First-principles data

Task: estimate the r²SCAN+rVV10 result for Pnma YCrO3(001) deposited on P-4m2 Ga2AsP(100) [zincblende (110)].
Answer: work of separation 1.55 J/m², shortest distance across 1.97 Å and interface dipole -1.25 eV

Q: What does r²SCAN+rVV10 give for the interface between W(110) and rutile-structured SnO2(100) (remark: the interface didn't stay intact; this method failed its lab check)?
A: The work of separation is 3.56 J/m², the work of adhesion (at most twice the metal's surface energy) is 3.56 J/m² and the contact angle is 95 degrees.

Task: estimate the r²SCAN+rVV10 result for Fm-3m NdSb(100) deposited on Fm-3m LaBi(100).
Answer: work of separation 1.37 J/m², shortest distance across 3.23 Å and contact potential 0.194 eV

Q: What does r²SCAN+rVV10 give for P6/mmm ThNi2(10-10) on P-4m2 InGaP2(100) [zincblende (110)] (remark: this method failed a lab check: work of separation)?
A: The work of separation is 3.59 J/m².

Q: What does r²SCAN+rVV10 give for Pnma SnSe(100) deposited on Fm-3m ZrO2(111)?
A: The work of separation is 0.43 J/m², the shortest distance across is 2.82 Å and the interface dipole is -0.16 eV.

Q: What does r²SCAN+rVV10 give for I4/mmm Ba4Sb2O(001) deposited on R-3m Bi2Te2Se(0001)?
A: The work of separation is 0.44 J/m² and the shortest distance across is 3.52 Å.

Task: estimate the r²SCAN+rVV10 result for Fd-3m HfMo2(111) deposited on P63/mmc AlTi4N3(0001).
Answer: work of separation 5.84 J/m², shortest distance across 2.79 Å and contact potential 0.0681 eV

Q: What does r²SCAN+rVV10 give for the interface between Na(110) and FeB-structured TiSi(001)?
A: The work of separation is 1.06 J/m², the work of adhesion (at most twice the metal's surface energy) is 0.53 J/m², the contact angle is 0 degrees and the spacing is 2.27 Å.

Task: estimate the r²SCAN+rVV10 result for P42/mnm IrO2(110) deposited on I41/amd Mg2NF(001) (remark: this method failed a lab check: work of separation).
Answer: work of separation 1.77 J/m²

Task: estimate the r²SCAN+rVV10 result for P42/mnm TiO2(110) deposited on I41/amd ScVO4(100).
Answer: work of separation 0.998 J/m², shortest distance across 2.02 Å and interface dipole -0.123 eV

Task: estimate the r²SCAN+rVV10 result for P-4m2 Si3Ge(110) [diamond structure (100)] on Fm-3m NaH(100).
Answer: work of separation 0.95 J/m², shortest distance across 1.58 Å and interface dipole 2.86 eV

Q: What does r²SCAN+rVV10 give for I-43d Bi4Ge3O12(110) deposited on Fm-3m Rb2S(110)?
A: The work of separation is 1.09 J/m², the shortest distance across is 2.21 Å and the interface dipole is 1.75 eV.

Q: What does r²SCAN+rVV10 give for P4/nmm WO3(001) deposited on Pna21 MgGeN2(010)?
A: The work of separation is 1.04 J/m², the shortest distance across is 2.03 Å and the interface dipole is 0.46 eV.

Task: estimate the r²SCAN+rVV10 result for Pnma NaMgF3(101) deposited on I41/a SrMoO4(001), lattice match 2.
Answer: work of separation 1.11 J/m², shortest distance across 2.10 Å and interface dipole 0.141 eV

Q: What does r²SCAN+rVV10 give for I41/amd YSi2(001) deposited on I-42d CdSnAs2(100) (remark: this method failed a lab check: work of separation)?
A: The work of separation is 1.03 J/m².

Task: estimate the r²SCAN+rVV10 result for Fm-3m CsF(100) deposited on P63mc CdSe(10-10).
Answer: work of separation 0.390 J/m², shortest distance across 2.19 Å and interface dipole -2.15 eV

Task: estimate the r²SCAN+rVV10 result for Im-3m Na(111) deposited on P42/mnm TaO2(101), lattice match 3.
Answer: work of separation 1.01 J/m², shortest distance across 2.28 Å and contact potential -0.800 eV

Task: estimate the r²SCAN+rVV10 result for P42/mnm IrO2(110) deposited on Fm-3m SrO(100) (remark: this method failed a lab check: work of separation).
Answer: work of separation 1.25 J/m²

Task: estimate the r²SCAN+rVV10 result for Fm-3m Ag(100) deposited on P4/nmm LaOF(001) (remark: this method failed a lab check: work of separation).
Answer: work of separation 0.546 J/m²

Task: estimate the r²SCAN+rVV10 result for P63/mmc Ti(10-10) on I41/amd Mg2NF(001) (remark: this method failed a lab check: work of separation).
Answer: work of separation 2.17 J/m²

Q: What does r²SCAN+rVV10 give for Fm-3m CdF2(111) deposited on I4/mmm K2HgO2(001)?
A: The work of separation is 0.287 J/m², the shortest distance across is 2.73 Å and the interface dipole is 1.50 eV.

Q: What does r²SCAN+rVV10 give for I4/mmm Gd2BiO2(103) deposited on Fm-3m Cu(100)?
A: The work of separation is 1.63 J/m², the shortest distance across is 2.03 Å and the contact potential is -0.841 eV.

Q: What does r²SCAN+rVV10 give for F-43m CdTe(110) deposited on Fm-3m CdF2(110)?
A: The work of separation is 0.575 J/m², the shortest distance across is 2.19 Å and the interface dipole is 0.505 eV.

Q: What does r²SCAN+rVV10 give for R-3 MgTiO3(01-12) deposited on C2/c GdNbO4(010)?
A: The work of separation is 1.84 J/m², the shortest distance across is 2.02 Å and the interface dipole is 0.123 eV.